Simulation summary

1. Ti3PtN in I4/mcm: DFT (r2SCAN) elastic modulus c11 311 GPa, elastic modulus c12 154 GPa, elastic modulus c13 150 GPa, elastic modulus c33 381 GPa, elastic modulus c44 81.6 GPa, elastic modulus c66 138 GPa
2. SiO2 in Ibam, iridium replacing silicon (Ir(Si)) (site 1 of 2), sublattice concentration 1/12: LAK total spin magnetic moment of the cell 1 μ_B, maximum spin magnetic moment on a single atom 0.659 μ_B
3. Al0.9Ta0.1O1.6/GaN: r2SCAN with hybrid band edges (remark: a learned potential made the glass; this method failed a lab check: barrier for electrons) conduction-band offset ΔE_c (barrier for electrons) 2.459 eV
4. AgBiOSe in P4/nmm: DFT (r2SCAN) conduction-band effective mass 0.21 m_0
5. HfWSi in Ima2: OFR2 average volume per atom 16.0 Å3/atom
6. Ba2UO2(PO4)2 in C2/m: hybrid DFT (HSE06) calculated band gap 4.25 eV
7. LaZnSi in P63/mmc, Ge substituting for Si, 1 in 12: vdW-DF3-opt2 (remark: doubtful: it includes the strain energy of another functional's geometry) substitution energy E_sub -0.21 eV
8. CoCu in R-3m: DFT (r2SCAN) plasma energy 5.88 eV, root-mean-square Fermi velocity 5.61 ×10⁵ m/s, ρλ 8.36 ×10⁻¹⁶ Ω m², minimum plasma frequency 4.67 eV, Drude plasma energy (maximum over directions) 6.40 eV, ρ_0λ along the best axis 7.20 ×10⁻¹⁶ Ω m²